Computed values

Pb2USe4 (Pbam) by r2SCAN+rVV10 -> nearest neighbours (U–Se) 2.81 Å, nearest neighbours (Pb–Se) 2.92 Å
VNi2Ga (P4/mmm) by DFT (PBEsol) (remark: without LO-TO splitting) -> highest zone-center phonon 283 cm-1
La2Ag4InAl3 (P-4m2) by r2SCAN meta-GGA -> unscreened plasma energy of free electrons 4.80 eV, least unscreened plasma energy over polarisations 4.36 eV, lowest plasmon 11.40 eV, plasmonic quality −ε1/ε2 at 633 nm 0.38, sunlight absorbed by an opaque piece 38 %, daylight through a 10 nm film 33 %
CaP2S6 (C2/c) by r2SCAN meta-GGA -> elastic constant (C46) 1.0 GPa
Al20.6Zr9.6Hf6.6O63.2 glass by r2SCAN+rVV10 (remark: a learned potential made the glass) -> electronic dielectric constant 3.69, static dielectric constant 14.8
ZrIrAs (F-43m), on the lattice of TiIrAs by WC -> theoretical smallest direct gap 1.261 eV
Sr6Y2Ga4O15 (C2), magnesium substitutional on yttrium (Mg_Y), in the growth that favours it most by r2SCAN with HSE06 band edges -> formation energy with Fermi level in mid gap -0.09 eV
SrMn4F12 (Im-3m) by r2SCAN+U -> nearest neighbours (Mn–F) 2.01 Å, nearest neighbours (Sr–F) 2.68 Å
Ca2LaZn9 (R-3m) by r2SCAN meta-GGA -> colour CIELAB (L*) 88, colour CIELAB (a*) -1, colour CIELAB (b*) 8, colour CIELAB (C*) 8
RaCuOsO5 (C2/c) by r2SCAN+U -> mean Bader charge (Ra) 1.70 e, mean Bader charge (Cu) 0.90 e, mean Bader charge (Os) 2.68 e, mean Bader charge (O) -1.06 e
Sc3PtZn2 (P-3m1) by r2SCAN meta-GGA -> elastic constant (C11) 184 GPa, elastic constant (C12) 74.5 GPa, elastic constant (C13) 52.7 GPa, elastic constant (C33) 201 GPa, elastic constant (C44) 40.4 GPa, elastic constant (C14) 22.2 GPa
YCu2ScTe4 (P2/m) by r2SCAN + SOC (remark: The undoped crystal's own electrons and holes change the coefficient by 10 μV/K or more up to 10¹⁸ per cm³ at 300 K, up to 10¹⁹ at 600 K and up to 10²⁰ at 900 K, and the second set's often at heavier doping and lower temperature too. Those values hang on the gap, and on giving electrons and holes the same relaxation time. r2SCAN usually makes a gap too narrow. HSE06 gives these bands a gap of 0.49 eV) -> undoped carriers of each sign (300 K) 4.2e+17 per cm³, undoped carriers of each sign (600 K) 5e+18 per cm³, undoped carriers of each sign (900 K) 1.7e+19 per cm³
CaMgCuGa (C2/m) by r2SCAN meta-GGA -> shear modulus 27.4 GPa, Young's modulus 69.3 GPa, Poisson ratio 0.26, density 3.95 g/cm³, hydrostatic bulk modulus 48.9 GPa, universal anisotropy index 1.8
Rb2PuZrTe4 (P2/m) by HSE06 hybrid DFT -> theoretical gap of one spin 1.84 eV
Sr2AgIn7 (P-4m2) by r2SCAN meta-GGA -> permittivity at 633 nm (ε1) -4.7, permittivity at 633 nm (ε2) 27
zinc dichloride (P42/nmc) by r2SCAN+rVV10 -> shear modulus 10.8 GPa, Young's modulus 27.6 GPa, Poisson ratio 0.28, density 3.20 g/cm³, hydrostatic bulk modulus 19.1 GPa, universal anisotropy index 2.9 [expt.: density 3.09 g/cm³ (β, calculated from lattice parameters); ZnCl2 (distorted CdI2 type): bulk modulus 45 GPa (high-pressure phase)]
Ba3Hf2O7 (I4/mmm) by an estimate of Ce³⁺'s light (r2SCAN+U ΔSCF and a learned potential's force constants, scaled to measurement) -> estimated energy of Ce³⁺'s 5d-4f emission 3.34 eV
TiGa6 (P63/mmc) by r2SCAN meta-GGA -> electrons per atom (filled shells, Ti 3d) 3.1, band centre from the Fermi level (filled shells, Ti 3d) -2.27 eV, electrons per atom (filled shells, Ga 4s) 1.0, band centre from the Fermi level (filled shells, Ga 4s) -6.63 eV, electrons per atom (filled shells, Ga 4p) 2.0, band centre from the Fermi level (filled shells, Ga 4p) -4.28 eV
AlB2N3 (P3m1), +2% biaxial strain in the (11-20) plane by DFT-LDA -> volume 7.4 Å³/atom
amorphous La0.61Si0.2Hf0.14Ta0.05Ox by r2SCAN+rVV10 (remark: a learned potential made the glass; this method failed its lab check; its conductivities tend to be low) -> Allen-Feldman thermal conductivity (600 K) 0.746 W/(m K)
YGaTeO6 (P-31c) by r2SCAN meta-GGA -> electronic permittivity 3.63, ionic permittivity 8.76, refractive index 1.91, birefringence 0.077, reflectance below the gap 0.097, electronic polarisability 12.3 Å³ per formula unit
AlInN2(010) (Pmc21) [wurtzite (10-10)]/SrWO4(101) (I41/a) interface by r2SCAN+rVV10 with HSE06 band edges -> valence offset (film less substrate) 2.17 eV, conduction offset (film less substrate) -1.26 eV
Cu2InGaTe2Se2 (C2), Co on Cu's site, site 2b at 0 0.27 0.5 by r2SCAN+rVV10 with HSE06 band edges (remark: further charges may be stable) -> transition level above valence band (+1/0) 0.45 eV, transition level below conduction band (+1/0) 0.53 eV
CrZrN2 (C2/m), spins parallel by DFT (PBEsol) -> density of states within about 0.4 eV of the Fermi level 0.323 states/eV per atom, spin polarisation near the Fermi level -27.47 %, largest spin moment on one atom 2.204 μB